Formula	Space group	Functional	Remark	Average altermagnetic spin splitting (HSE06) [eV]
Cs2O13V5	I4mm, No. 107	a test of r2SCAN+U's magnetic order (no splitting calculated)	-	0.000
CuMnS2Tl	I-4m2, No. 119	a test of r2SCAN's magnetic order (no splitting calculated)	-	0.000
CrO2	I-42d, No. 122	a test of r2SCAN's magnetic order (no splitting calculated)	-	0.000
Rb2Co3S4	Ibam	a test of r2SCAN's magnetic order (no splitting calculated)	-	0.000
ClFe2H3O3	R-3m, No. 166	a test of r2SCAN's magnetic order (no splitting calculated)	-	0.000
AlCo2LiO4	Pmn21, No. 31	a test of r2SCAN+U's magnetic order (no splitting calculated)	-	0.000
RbTcF4	C2/c	a study of an altermagnet's splitting in HSE06 (with r2SCAN's k-mesh correction)	from a coarse k-mesh	0.021
rutile NiF2	P42/mnm	a study of an altermagnet's splitting in HSE06 (with r2SCAN+U's k-mesh correction)	from a coarse k-mesh	0.042
Co2FO4P	C2/c, No. 15	a test of r2SCAN+U+rVV10's magnetic order (no splitting calculated)	-	0.000
Cu2MgMnP2	Pmn21, No. 31	a study of an altermagnet's splitting in HSE06 (with r2SCAN's k-mesh correction)	-	0.082
wurtzite MnO	-	a test of r2SCAN+U's magnetic order (no splitting calculated)	-	0.000
As2Ba2Mn2O	C2/m, No. 12	a test of r2SCAN's magnetic order (no splitting calculated)	-	0.000